DFT results

BaGaBi in P3m1 by DFT-LDA -> B_0 40 GPa